DFT results

Within r²SCAN+rVV10, PdGeSeS2 (space group #12) (at 600 kelvin) is found to have a median group speed of heat-carrying modes in the direction of best heat conduction of 2.4 km/s and a κ-weighted median phonon lifetime for transport along the most conductive direction of 7.8 ps.
La2P4O13 (space group #15) (at 300 kelvin) was studied in r²SCAN, where its κ-weighted median phonon speed equals 2.8 km/s and its thermal-conductivity-weighted median phonon lifetime equals 8.5 ps.
Within r²SCAN+rVV10, ScBiS3 (space group #11) (at 300 kelvin) is found to have a median group speed of heat-carrying modes in the direction of best heat conduction of 1.6 km/s and a κ-weighted median phonon lifetime for transport along the most conductive direction of 9.2 ps.
Within r²SCAN+rVV10, In2BaSe4 (space group #97) (at 600 kelvin) is found to have a median speed of heat-carrying phonons along the lowest-κ direction of 1.1 km/s and a median lifetime of phonons carrying heat along the worst-conducting direction of 8.1 ps.
Within r²SCAN+U, mikasaite (Fe2S3O12) (at 300 kelvin) is found to have a κ-weighted median phonon speed of 2.4 km/s.
Within r²SCAN+rVV10, Ba6TeSe4 (space group #63) (at 300 kelvin) is found to have a median group speed of heat-carrying modes in the direction of best heat conduction of 1.2 km/s and a κ-weighted median phonon lifetime for transport along the most conductive direction of 12 ps.
Ni5O8 (space group #12) (at 300 kelvin) was studied in r²SCAN+U, where its median group speed of heat-carrying modes in the direction of best heat conduction equals 3.4 km/s and its κ-weighted median phonon lifetime for transport along the most conductive direction equals 25 ps.
LiMnSO5H (space group #14) (at 300 kelvin) was studied in r²SCAN+U, where its κ-weighted median phonon speed equals 2.8 km/s and its thermal-conductivity-weighted median phonon lifetime equals 7.6 ps.